Simulation summary

Q: What does r2SCAN+rVV10 with HSE06 band edges give for monolayer MoTe₂ in contact with W(111) (remark: this method failed a lab check: a barrier's change between two contacts, against spectra)?
A: The electron barrier is 0.605 eV and the hole barrier is 0.771 eV.

Task: estimate the r2SCAN with HSE06 band edges result for Rh on CdSe(0001) (remark: this method failed a lab check: a barrier's change between two contacts on one III–V crystal; this method failed a lab check: a barrier's change between two nitrides or other such compounds on Si or Ge).
Answer: electron barrier -0.151 eV and hole barrier 1.57 eV

Q: What does r2SCAN+rVV10 with HSE06 band edges give for ZrO₂(100) (polar orthorhombic hafnia structure) with a Ga(010) overlayer?
A: The electron barrier is 1.16 eV.

Q: What does r2SCAN with HSE06 band edges give for Si(111) with a CoAl overlayer (remark: this method failed its lab check)?
A: The electron barrier is 0.40 eV and the hole barrier is 0.71 eV.